Simulation summary

[r²SCAN+rVV10] palladium ditelluride in Cmc2₁: σ_abs/V for a small spherical nanoparticle in water at λ = 400–700 nm = 15 μm²/μm³, σ_abs/V for a small spherical nanoparticle in water at λ = 700–1350 nm = 4.0 μm²/μm³
[DFT (r2SCAN)] CLa₆OSn₂ in Fm3̄m: V_zz at the O nucleus = 0.00 ×10²¹ V/m²
[r²SCAN + SOC] La2Cd2SbPO2 in P4mm: spin-orbit-induced spin splitting in the valence band = 0.00 meV, k-linear spin-splitting coefficient of the valence band = 0.11 eV Å, SOC-induced conduction-band spin splitting = 0.00 meV, conduction band spin splitting parameter α_c = 0.12 eV Å
[DFT (r2SCAN)] Bi₂GeTe₄ in R3̄m, Te 3d core electrons, reference: NiTe2, in space group 164: core-level-to-VBM binding energy difference = 572.13 eV, core-electron binding energy shift (ΔCEBE) = -0.49 eV, ΔBE (initial-state contribution) = -0.82 eV, final-state part of the XPS binding energy shift = 0.34 eV
[r²SCAN+rVV10] RbKSiOSeS in P-1: energy above the convex hull = 35 meV atom⁻¹, E_coh per atom = 4.26 eV/atom, D_calc = 2.95 g/cc
[PET-MAD-S 1.6 (machine-learned potential)] Nb2Ga3Al3 in P-4m2, W substituting for Nb, 1 in 8: ΔE_sub = 1.29 eV
[WC] AgAu₂Sn₄ in R3̄m: calculated VBM–CBM gap = 0.00 eV
[r²SCAN+rVV10] SbSe₂SiY₄ in P2/m, 121Sb Mössbauer spectroscopy: δ_IS (Sb, rel. to InSb) = 1.60 mm/s, Sb Mössbauer quadrupole coupling constant e²qQ = -0.89 mm/s, V_zz at the Sb nucleus = 2.02 ×10²¹ V/m², asymmetry parameter of the electric field gradient at Sb = 0.49
[DFT (r2SCAN)] CuNaSe₅Zr₂ in Cmcm: d_NN(Cu–Se) = 2.40 angstrom, d_NN(Zr–Se) = 2.69 angstrom, d_NN(Na–Se) = 3.07 angstrom
[DFT (r2SCAN)] BaO₆PtTa in P312: mean Pt spin magnetic moment including the spin polarization it induces = 0.99 μB
[DFT (r2SCAN)] Mg2SiO4 in Fd-3m: r2SCAN-BTE phonon thermal conductivity at room temperature, maximised over all directions = 33.17 W/mK
[hybrid DFT (HSE06)] beta-lanthanum scandium borate, (011̄2) surface, a half layer of O termination above ScB, a half layer of O and O, from the bulk band edges: CBM depth below vacuum = 0.82 eV